Sr₄Ir₀.₇₅Pd₀.₂₅O₆ [R3̄c, rhombohedral], disordered solid solution by r2SCAN => heat of mixing 0.2 meV per atom, enthalpic interaction parameter 0.011 eV per shared site, net spin moment m_s 0.07 μ_B/atom, crystal density 6.30 g/cc, departure of the cell volume from Vegard's law (positive if larger) 0.0 %
triclinic SrAg₃Ga₉ [P1̄, triclinic], neutral vacant gallium site (Va_{Ga}) (10-fold site), relative to the pure elements, supercell of 26 atoms by HSE06 (remark: doubtful: it includes the strain energy of another functional's geometry) => formation enthalpy -0.39 eV
monoclinic NiPdO₃ [P2₁/c, monoclinic] by r2SCAN+U => crystal density 7.13 g/cc
orthorhombic Yb₅Ge₄ [Pnma, orthorhombic] by r2SCAN => occupation n_4p per Ge atom 3.0, centre of gravity of the occupied Ge 4p states with respect to the Fermi energy -1.96 eV
rhombohedral BiCrO₃ [R3̄c, rhombohedral] by r2SCAN+U shifted to the HSE06 gap => static refractive index n(0) 2.62, ε_inf 6.87, n(589 nm) 2.78, zero-frequency electronic birefringence Δn(0) 0.018, double refraction for 589 nm light 0.008, direct absorption onset at α = 1 μm⁻¹ 2.76 eV
hexagonal Ba₃V₂Se₃S₄ [P6₃, hexagonal] by r2SCAN+rVV10 and PBEsol+U => single-crystal elastic constant C11 50.2 GPa, single-crystal elastic constant C12 29.6 GPa, single-crystal elastic constant C13 25.8 GPa, single-crystal elastic constant C33 62.6 GPa, single-crystal elastic constant C44 20.4 GPa
orthorhombic Ti₄Cr₂Si₅ [Ibam, orthorhombic] by r2SCAN => atomic volume 13.8 A^3/atom
monoclinic Be₂B₂O₅ [P2₁, monoclinic] by r2SCAN => G 159 GPa, modulus of elasticity 377 GPa
monoclinic Tl₂ThTe₃ [C2/m, monoclinic] by r2SCAN's bands fitted to HSE06's (with spin-orbit coupling) => bandgap of the input band structure (HSE06 with SOC) 1.60 eV
tetragonal CaLa₃Si₈ [P4̄m2, tetragonal] by r2SCAN => unscreened Drude plasma energy 4.05 eV, smallest eigenvalue of the unscreened plasma frequency tensor 3.10 eV, ħω of the lowest plasmon 14.67 eV, localized surface plasmon resonance quality factor −ε_1/ε_2 at 633 nm 0.19, fraction of incident sunlight absorbed by an opaque specimen 42 %, daylight transmission at 10 nm thickness 28 %
HfZrGe2O8 [I-4m2] by r2SCAN => maximum Pockels coefficient r_max 0.24 pm/V, maximum n³r 2.02 pm/V, highest n³r normalized by the relative permittivity in the field direction 0.14 pm/V
sarcopside-type Co₃(PO₄)₂ [P2₁/c, monoclinic], for T = 300 K by r2SCAN+U => median mean free path of heat-carrying phonons 24 nm, median group velocity v_g of the heat carriers 3.1 km/s, median heat-carrier lifetime 6.7 ps
monoclinic TiVSi₂ [P2/m, monoclinic] by PBEsol => shear sound speed (polycrystalline) 3.342 km/s, Debye temperature Θ_D from the average sound velocity 471.3 K
InSb2Se4Br [C2/m] by r2SCAN+rVV10 => G 16.3 GPa, modulus of elasticity 41.5 GPa, Poisson's ratio σ 0.28, crystal density 5.65 g/cc, bulk modulus 29.2 GPa, elastic anisotropy (universal index) 2.6
orthorhombic CsReBrCl₃ [Ama2, orthorhombic] by r2SCAN+rVV10 => bulk modulus B_0 18 GPa
cubic Rh₃Si₇ [Im3̄m, cubic] by r2SCAN => mean Bader basin volume V_Bader of Rh 18.1 Å^3, mean Bader basin volume V_Bader of Si 13.0 Å^3
tetragonal SrPdAuGa₂ [P4/nmm, tetragonal] by r2SCAN => absorption cross section per particle volume (C_abs/V) for a small sphere immersed in water, 400 to 700 nm 27 μm²/μm³, absorption cross section per particle volume (C_abs/V) for a small sphere immersed in water, 700 to 1350 nm 4.0 μm²/μm³
LaCu₂/AlGaN₂(0001̄) contact by r2SCAN => specific interface energy γ_i 0.23 J/m²
Cu2CdSiSe4 [I-42m] by r2SCAN => frequency of the lowest Γ-point optical mode (negative values denote imaginary frequencies) 46.77 1/cm, κ_l,avg (300 K) 3.446 W/m-K, phonon thermal conductivity perpendicular to the c-axis at 300 K 3.646 W/m-K, c-axis κ_lat at 300 K 3.045 W/m-K, average κ_L at 300 K (isotopically pure) 3.477 W/m-K
SiB2S3 [R-3m] by r2SCAN (remark: the magnetic order is undecided) => net magnetization 0.05 μ_B/atom
monoclinic AlIn₃N₂PAs [Cm, monoclinic] by PBEsol => atomic volume 19.3 A^3/atom
tetragonal Sr₂NiScPO₃ [P4/nmm, tetragonal] by r2SCAN => G 55.6 GPa, modulus of elasticity 141 GPa, Poisson's ratio σ 0.27, crystal density 4.79 g/cc, bulk modulus 101 GPa, elastic anisotropy (universal index) 0.13
monoclinic Pt₄CuSn [C2/m, monoclinic] by r2SCAN => G 41.2 GPa, modulus of elasticity 116 GPa, Poisson's ratio σ 0.41, crystal density 17.1 g/cc, bulk modulus 210 GPa, elastic anisotropy (universal index) 9.1
β-Ga₂O₃, fluorine-carbon pair (F_{O}–C_{O}) by r2SCAN (remark: C_O–F_O(+6) may not be converged; C_O(+5) may not be converged) => binding energy for C_{O}⁵⁺ + F_{O}¹⁺ ⇌ (C_{O}–F_{O})⁶⁺ (energy released on pairing) -1.23 eV
monoclinic Ge₂SiS₄ [P2₁/c, monoclinic] by r2SCAN+rVV10 => E_above_hull 56 meV per atom, cohesive energy E_c 4.04 eV per atom, crystal density 3.07 g/cc
triclinic BaIrO₅ [P1̄, triclinic] by r2SCAN => minimum Ir–O interatomic distance 1.79 Å, minimum Ba–O interatomic distance 2.75 Å
trigonal HgB₂C₈N₈ [P3̄m1, trigonal], 2D slab, 1-layer slab by rVV10 => cleavage energy 0.37 J/m²
triclinic (NH₃OH)C₃H₂O₂N₉ [P1, triclinic] by HSE06 => computed electronic band gap 2.11 eV
orthorhombic La₅PdIn₂ [Pbam, orthorhombic] by r2SCAN => atomic volume 32.0 A^3/atom
tetragonal Ba₂LaFe₂O₇ [I4/mmm, tetragonal] by HSE06 => magnitude of the largest Fe magnetic moment within atomic spheres 3.78 μ_B, magnitude of the largest O magnetic moment within atomic spheres 0.14 μ_B
Ti2GaC [R3m] by r2SCAN => mean Bader basin volume V_Bader of Ti 9.9 Å^3, mean Bader basin volume V_Bader of Ga 21.8 Å^3, mean Bader basin volume V_Bader of C 12.9 Å^3
clinopyroxene MgGeO₃ [C2/c, monoclinic], aluminum substitutional on germanium (Al_{Ge}) by r2SCAN with HSE06 band edges => zero-phonon line (ZPL) for electron capture at q = 0 3.21 eV, Franck–Condon relaxation energy on electron trapping by the 0 charge state 1.19 eV, mean phonon energy E_ph for capture of an electron by the 0 charge state 67 meV, lower bound on the Huang–Rhys factor S for electron capture in charge state 0 17.8, vertical emission energy for radiative electron capture by the 0 state 2.02 eV